Calculated properties

At the r²SCAN+rVV10 level, triclinic C<sub>6</sub>H<sub>9</sub>N<sub>5</sub>O<sub>4</sub> (#2) shows a bulk/shear modulus ratio of 2.26, a longitudinal sound velocity v<sub>L</sub> of 4.29 km s⁻¹, a speed of sound (transverse waves) of 2.26 km s⁻¹, an average sound speed v<sub>avg</sub> of 2.53 km s⁻¹, a Debye temperature (Θ<sub>D</sub>) of 364 K and an amorphous limit of the lattice thermal conductivity of 1.1 W/(m K). According to r²SCAN+U, Ca2CrRuO6 (C2/m) has a bulk/shear modulus ratio of 2.35, a longitudinal sound velocity v<sub>L</sub> of 7.67 km s⁻¹, a speed of sound (transverse waves) of 4.00 km s⁻¹, an average sound speed v<sub>avg</sub> of 4.47 km s⁻¹, a Debye temperature (Θ<sub>D</sub>) of 597 K and an amorphous limit of the lattice thermal conductivity of 1.8 W/(m K). According to r2SCAN, tetragonal ThSiS (#139) (remark: metallic, and in good metals electrons carry most of the heat) has a bulk/shear modulus ratio of 1.60, a longitudinal sound velocity v<sub>L</sub> of 5.18 km s⁻¹, a speed of sound (transverse waves) of 3.03 km s⁻¹, an average sound speed v<sub>avg</sub> of 3.36 km s⁻¹, a Debye temperature (Θ<sub>D</sub>) of 357 K and an amorphous limit of the lattice thermal conductivity of 0.80 W/(m K). At the r2SCAN level, hexagonal TiTaSnC (#187) (remark: metallic, and in good metals electrons carry most of the heat) shows a bulk/shear modulus ratio of 2.22, a longitudinal sound velocity v<sub>L</sub> of 5.20 km s⁻¹, a speed of sound (transverse waves) of 2.76 km s⁻¹, an average sound speed v<sub>avg</sub> of 3.08 km s⁻¹, a Debye temperature (Θ<sub>D</sub>) of 371 K and an amorphous limit of the lattice thermal conductivity of 0.97 W/(m K). According to r2SCAN, monoclinic SrS<sub>4</sub>O<sub>13</sub> (#15) has a bulk/shear modulus ratio of 2.06, a longitudinal sound velocity v<sub>L</sub> of 3.92 km s⁻¹, a speed of sound (transverse waves) of 2.13 km s⁻¹, an average sound speed v<sub>avg</sub> of 2.37 km s⁻¹, a Debye temperature (Θ<sub>D</sub>) of 297 K and an amorphous limit of the lattice thermal conductivity of 0.80 W/(m K). According to r²SCAN+rVV10, tetragonal Rb<sub>4</sub>Cu<sub>3</sub>Cl<sub>10</sub> (#139) (remark: metallic, and in good metals electrons carry most of the heat) has a bulk/shear modulus ratio of 2.63, a longitudinal sound velocity v<sub>L</sub> of 3.86 km s⁻¹, a speed of sound (transverse waves) of 1.94 km s⁻¹, an average sound speed v<sub>avg</sub> of 2.17 km s⁻¹, a Debye temperature (Θ<sub>D</sub>) of 224 K and an amorphous limit of the lattice thermal conductivity of 0.52 W/(m K). According to r2SCAN, K2ZrTeO6 (Fm-3m) has a bulk/shear modulus ratio of 1.47, a longitudinal sound velocity v<sub>L</sub> of 8.01 km s⁻¹, a speed of sound (transverse waves) of 4.78 km s⁻¹, an average sound speed v<sub>avg</sub> of 5.29 km s⁻¹, a Debye temperature (Θ<sub>D</sub>) of 670 K and an amorphous limit of the lattice thermal conductivity of 1.8 W/(m K). According to r²SCAN+rVV10, orthorhombic Sr<sub>2</sub>OTe (#63) has a bulk/shear modulus ratio of 1.91, a longitudinal sound velocity v<sub>L</sub> of 4.04 km s⁻¹, a speed of sound (transverse waves) of 2.24 km s⁻¹, an average sound speed v<sub>avg</sub> of 2.50 km s⁻¹, a Debye temperature (Θ<sub>D</sub>) of 245 K and an amorphous limit of the lattice thermal conductivity of 0.51 W/(m K). According to r2SCAN, tetragonal ScVGe (#139) (remark: metallic, and in good metals electrons carry most of the heat) has a bulk/shear modulus ratio of 1.65, a longitudinal sound velocity v<sub>L</sub> of 5.78 km s⁻¹, a speed of sound (transverse waves) of 3.35 km s⁻¹, an average sound speed v<sub>avg</sub> of 3.71 km s⁻¹, a Debye temperature (Θ<sub>D</sub>) of 424 K and an amorphous limit of the lattice thermal conductivity of 1.0 W/(m K). According to r2SCAN, cubic CaAu<sub>2</sub>Sn (#225) (remark: metallic, and in good metals electrons carry most of the heat) has a bulk/shear modulus ratio of 4.84, a longitudinal sound velocity v<sub>L</sub> of 2.96 km s⁻¹, a speed of sound (transverse waves) of 1.19 km s⁻¹, an average sound speed v<sub>avg</sub> of 1.35 km s⁻¹, a Debye temperature (Θ<sub>D</sub>) of 144 K and an amorphous limit of the lattice thermal conductivity of 0.38 W/(m K). According to r²SCAN+rVV10, rhombohedral Bi<sub>6</sub>GeSe<sub>10</sub> (#166) has a bulk/shear modulus ratio of 1.62, a longitudinal sound velocity v<sub>L</sub> of 2.97 km s⁻¹, a speed of sound (transverse waves) of 1.73 km s⁻¹, an average sound speed v<sub>avg</sub> of 1.92 km s⁻¹, a Debye temperature (Θ<sub>D</sub>) of 188 K and an amorphous limit of the lattice thermal conductivity of 0.39 W/(m K). At the r2SCAN level, triclinic Cu<sub>4</sub>P<sub>3</sub>Se<sub>4</sub> (#2) shows a bulk/shear modulus ratio of 1.70, a longitudinal sound velocity v<sub>L</sub> of 3.83 km s⁻¹, a speed of sound (transverse waves) of 2.20 km s⁻¹, an average sound speed v<sub>avg</sub> of 2.44 km s⁻¹, a Debye temperature (Θ<sub>D</sub>) of 268 K and an amorphous limit of the lattice thermal conductivity of 0.62 W/(m K).